Simulation summary

At the r2SCAN+rVV10 level, FeHfNS2 in P-1, triclinic shows a calculated density of 6.60 g/cm3, a formation energy with respect to competing phases of 79 meV atom⁻¹ and an atomization energy per atom of 5.74 eV atom⁻¹.
According to r2SCAN, sodium orthoantimonate in P2/c, monoclinic (at 300 kelvin) has a 50% quantile of the κL-weighted phonon frequency distribution for a 100 nm grain size of 79 cm^-1 and a 90% quantile of the κL-weighted phonon frequency distribution for a 100 nm grain size of 392 cm^-1.
At the r2SCAN+U level, Ba2Co3F10 in C2/m shows a C11 of 140 GPa, a C12 of 58.4 GPa, a C13 of 51.7 GPa, a C22 of 113 GPa, a C23 of 57.3 GPa and a C33 of 97.2 GPa.
According to r2SCAN, V3Ru2 in P4/mmm, tetragonal has a shear modulus of 97.8 GPa, an E of 259 GPa, a Poisson coefficient of 0.32, a calculated density of 8.86 g/cm3, a bulk modulus under hydrostatic loading of 247 GPa and a universal elastic anisotropy (AU) of 0.04.
At the r2SCAN+rVV10 level, Ba3Pd2Bi4 in C2/m, monoclinic shows a ΔHf of -0.84 eV atom⁻¹.
At the HSE06 level, Cl substituting for O (Cl(O)) in Cu2MgO4 in I41/a, tetragonal shows an E(+/0) - E_VBM of 1.64 eV and an E_CBM - E(+/0) of 0.47 eV.
According to r2SCAN, Ti6NbV7S26 in P-3 has a bulk modulus of 46 GPa.
According to r2SCAN with HSE06 band edges, the Pt interstitial (Pt(i)) in zirconia in P42/nmc, tetragonal (remark: further charges may be stable) has a spectral width of the emission at T = 300 K (e⁻ capture, initial q = +4) of 0.81 eV.
At the r2SCAN level, aluminum phosphide (001) contacted by ScPd3 shows an energy per unit interface area of 0.44 J m⁻².
In experiments on MgSiO3 (enstatite, Pbca), the band gap is 8.8 eV (300 K, normal-incidence specular reflectance). At the HSE06 level, akimotoite (magnesium metasilicate) shows a computed bandgap of 8.19 eV.
According to r2SCAN, Ba5CaSi12 in Cm (close pair) has a DOS within ~0.4 eV of EF of 0.462 states/eV per atom.
At the r2SCAN level, AgSc2S4 in Fd-3m, cubic (remark: metallic, and in good metals electrons carry most of the heat) shows a ratio of bulk modulus to shear modulus of 4.44, a longitudinal speed of sound of 5.14 km s⁻¹, a transverse sound velocity of 2.14 km s⁻¹, a Debye-averaged speed of sound of 2.42 km s⁻¹, a Debye temp. of 258 K and a κ_min of 0.67 W m⁻¹ K⁻¹.
At the r2SCAN+U level, CaFeP2O7 in P-1 shows a magnetic moment of 0.00 μ_B/atom.
At the r2SCAN+rVV10 level, ordered Rb0.6Li0.4I in Imm2, orthorhombic shows a calculated density of 4.02 g/cm3, a formation energy with respect to competing phases of 17 meV atom⁻¹ and an atomization energy per atom of 2.87 eV atom⁻¹.
At the r2SCAN+U level, SrVO3 in I4/mcm, tetragonal shows a ΔHf of -2.95 eV atom⁻¹.
According to r2SCAN, LaPtGa2Ge in I4mm, tetragonal has an optical absorption per unit volume of a small spherical particle in water between 400 and 700 nm of 14 μm²/μm³ and an optical absorption per unit volume of a small spherical particle in water between 700 and 1350 nm of 5.1 μm²/μm³.
According to r2SCAN+U, MnV2O5 in Cmcm, orthorhombic has a shear modulus of 30 GPa and an E of 83 GPa.
At the r2SCAN level, ZrCuIn2 in P4/mmm, tetragonal shows a DOS at the Fermi level of 0.34 per eV per atom.
At the r2SCAN level, Ca2Cu4GaSi3 in P4mm, tetragonal shows a shear modulus of 50.2 GPa, an E of 128 GPa, a Poisson coefficient of 0.27, a calculated density of 4.94 g/cm3, a bulk modulus under hydrostatic loading of 94.3 GPa and a universal elastic anisotropy (AU) of 0.22.
At the r2SCAN level, Pr2ThS5 in Pnma, orthorhombic (at 600 kelvin) shows a cubic-to-harmonic force ratio in percent at classical thermal displacements of 23, a four-phonon percentage of the total scattering rate of heat-carrying phonons of 7 and a coherence contribution to lattice thermal conductivity in percent of 23.
According to r2SCAN+rVV10, CoMnSe2 in P-4m2, tetragonal has an average on-site IFC (Co) of 90 N/m, an average on-site IFC (Mn) of 130 N/m and an average on-site IFC (Se) of 110 N/m.
At the r2SCAN level, FeOF in Pnma shows an asymptotic Curie temperature of -1390 K.
According to r2SCAN shifted to the HSE06 gap, Co3VSe2S2 in Cmm2, orthorhombic has a computed onset energy in excess of the band gap Eg of 0.03 eV, a direct optical absorption onset E_onset at 10 μm⁻¹ of 2.00 eV, an α at 589 nm (direct transitions only) of 21 per μm and a maximum theoretical PV efficiency for a 0.5-micrometer-thick absorber (direct absorption only) of 26.9 %.
According to r2SCAN+rVV10, Rb2Ag2NpSe4 in C2/m, monoclinic has an occupied Np 5f band center relative to the valence band maximum of -1.08 eV, a 4p orbital population per Se atom (occupied states) of 4.8 and an occupied Se 4p band center relative to the valence band maximum of -2.29 eV.
According to HSE06, ordered Ga0.6Al0.4P0.8Sb0.2 in R3m, rhombohedral (ε_biax = -0.75% in the (11-20) plane) has a computed bandgap of 0.57 eV.
At the r2SCAN with HSE06 band edges level, a vanadium vacancy (Vac(V)) in tetragonal scheelite bismuth vanadate (defect formation energy minimized over growth conditions) shows a ΔHf (EF = E_VBM + Eg/2) of 4.20 eV.
At the HSE06 level, In2AlCrS6 in C2/c shows a computed direct gap Eg^dir of 2.31 eV.
According to r2SCAN, Be6GeSi4O12 in I-43m, cubic has a computed bandgap of 5.60 eV.
According to r2SCAN, ordered In0.75Al0.25As0.75Sb0.25 in Pmm2, orthorhombic has an a of 4.336 Å, a unit-cell parameter b of 8.623 Å, a cell parameter along the c axis of 6.117 Å, a calculated density of 5.212 g/cm3 and an average nearest-neighbour interatomic distance of 2.578 Å.
According to r2SCAN+SOC, IrSnSe in P21/c, monoclinic (remark: doubtful) has a hole conductivity effective mass (directional harmonic mean) of 0.394 m₀.
According to r2SCAN+rVV10, Cs2RbCd2Cl7 in I4/mmm has a principal EFG component Vzz at the Cs site of -1.58 ×10²¹ V/m², an EFG asymmetry parameter η at the Cs site of 0.00, a magnitude of the Cs quadrupole coupling constant of 0.131 MHz, a highest Cs NQR frequency of 0.028 MHz, a principal EFG component Vzz at the Rb site of 0.49 ×10²¹ V/m² and an EFG asymmetry parameter η at the Rb site of 0.00.
At the r2SCAN + SOC level, SrCd2As2 in P-3m1, trigonal (remark: The undoped crystal's own electrons and holes change the coefficient by 10 μV/K or more up to 10¹⁸ per cm³ at 900 K, and the second set's often at heavier doping and lower temperature too. Those values hang on the gap, and on giving electrons and holes the same relaxation time. r2SCAN usually makes a gap too narrow. HSE06 gives these bands a gap of 0.84 eV) shows a ni(600 K) of 1.8e+16 cm^-3 and a ni(900 K) of 3.8e+17 cm^-3.